Simulation summary

According to r2SCAN, GdScS3 [Pnma] has a cell volume V (20 atoms) of 431.4 Å³.
At the SCAN+rVV10 level, Ta2PdRh3Al2 [I4mm] shows a cell volume V of 227.2 Å³ and a number of formula units Z of 2.
At the PBE+U level, BaCr2Al2O7 [Cmcm] shows a cell volume V of 627.8 Å³, a number of atoms in the cell of 48 and a volume per atom of 13.08 Å³.
At the PBEsol level, V3Co4Si [Pmmm] shows a cell volume V of 90.60 Å³ and a number of formula units Z of 1.